Formula	Space group	Case	Functional	Result
Fe2Pt	I41/amd	interstitial H	r2SCAN	binding energy for single-H insertion -0.07 eV; partial atomic volume of a single added H atom 0.8 Å3; difference in total cell magnetic moment (with minus without one interstitial H atom) -0.60 μ_B; net magnetic moment reduction caused by one added H atom 0.60 μ_B
orthorhombic Hf3 Mg1 N1	#63	interstitial hydrogen atom (H_i)	r2SCAN	binding energy for single-H insertion 0.83 eV; partial atomic volume of a single added H atom 1.4 Å3; difference in total cell magnetic moment (with minus without one interstitial H atom) 0.00 μ_B
monoclinic Al2 Be1 N4 Sn1	#7	interstitial hydrogen atom (H_i)	r2SCAN	binding energy for single-H insertion -2.18 eV; partial atomic volume of a single added H atom 9.6 Å3; difference in total cell magnetic moment (with minus without one interstitial H atom) 0.90 μ_B